Calculated properties

monoclinic Fe$_3$PtPd$_3$Ni$_5$ [Pm], $\mathrm{Ni_{Pd}}^{0}$ (next to 4 Fe, 3 Ni, 3 Pd and 2 Pt), supercell size: 24 atoms | r2SCAN | density of states within about 0.4 eV of the Fermi energy 0.638 states/eV per atom | DOS spin polarization near E$_F$ -55.80 % | net μ$_{spin}$ per cell 30.79 Bohr magnetons | maximum local spin moment 3.421 Bohr magnetons
monoclinic Ti$_2$V$_4$MoWSi$_4$ [Cm] | HISS+SOC | density of states within about 0.4 eV of the Fermi energy 0.397 states/eV per atom
trigonal PbMn$_2$O$_6$ [P$\bar{3}$1m], $\mathrm{Al_{Mn}}$, substituted fraction x = 1/6 | rev-vdW-DF2 (remark: not the ground state) | density of states within about 0.4 eV of the Fermi energy 0.303 states/eV per atom | DOS spin polarization near E$_F$ 78.91 % | net μ$_{spin}$ per cell 13.86 Bohr magnetons | maximum local spin moment 2.476 Bohr magnetons
triclinic Nb$_8$MoW [P$\bar{1}$] | r2SCAN | density of states within about 0.4 eV of the Fermi energy 1.104 states/eV per atom | Hill shear modulus 36.32 GPa | Hill-averaged Young's modulus 102.5 GPa | maximum zone-centre vibrational frequency of the computational cell 220.7 cm⁻¹ | alloy formation enthalpy from the I4/m parent compounds Nb$_4$Mo and Nb$_4$W 0.483 meV/atom | VRH Poisson's ratio 0.411
CaIn2Sb [C2/m] | r2SCAN | density of states within about 0.4 eV of the Fermi energy 0.397 states/eV per atom
PdNi2Si2 [P4/mbm], neutral Ni vacancy, 30-atom cell | MGGAC | density of states within about 0.4 eV of the Fermi energy 0.183 states/eV per atom
rhombohedral Ba$_2$SrRu$_3$O$_9$ [R$\bar{3}$m] | rVV10 | density of states within about 0.4 eV of the Fermi energy 0.611 states/eV per atom
orthorhombic Cu$_4$Zn$_2$AlGa$_3$ [Pmm2] | r2SCAN | density of states within about 0.4 eV of the Fermi energy 0.251 states/eV per atom | alloy formation enthalpy from the Pmmn parent compounds Cu$_2$ZnAl$_2$ and Cu$_2$ZnGa$_2$ 1.212 meV/atom
tetragonal TiNi$_9$Sb$_2$ [P4/mmm], $\mathrm{V_{Ni}}^{0}$ (site 4 of 4), supercell size: 48 atoms | HISS | density of states within about 0.4 eV of the Fermi energy 0.386 states/eV per atom
tetragonal AgRhCo$_4$Al$_6$ [I4/mmm] | LDA | density of states within about 0.4 eV of the Fermi energy 0.451 states/eV per atom
tetragonal RuCoNi$_2$Si$_8$ [I4/mmm] | optB88-vdW | density of states within about 0.4 eV of the Fermi energy 0.313 states/eV per atom
tetragonal Pt$_3$Au$_{12}$Ag [P4/mmm] | HSE06 | density of states within about 0.4 eV of the Fermi energy 0.251 states/eV per atom